When LiCaCoH6 [F-43m] is calculated with DFT-r2SCAN, the average QTAIM charge of Li is 0.91 e, the average QTAIM charge of Ca is 1.51 e, the average QTAIM charge of Co is 0.29 e and the average QTAIM charge of H is -0.45 e.